Simulation summary

formula & symmetry & theory & result \\
\hline
orthorhombic WOS & Cmmm & vdW-DF-C09 & unit cell volume 170.4 Å³; number of formula units Z 4 \\
orthorhombic NaNbO3 & Amm2 & r²SCAN & unit cell volume 128.0 Å³; number of formula units Z 2; volume per atom 12.80 Å³ \\